Within PET-OMAD-S (machine-learned potential), Mg5SSe4 in Immm (at a pressure of 6 GPa) is found to have an orientation-averaged phonon thermal conductivity at 300 K of 10.50 W/m·K and an average lattice thermal conductivity of the isotopically pure crystal at 300 K of 10.84 W/m·K.

Within DFT-r2SCAN, SrSn(AsO4)2 in C2/m is found to have a hull distance of 15 meV per atom, a cohesive energy of 4.70 eV atom⁻¹, a ρ of 4.69 g/cm^3 and a formation energy E_f calculated with spin–orbit coupling (SOC) of -1.900 eV atom⁻¹.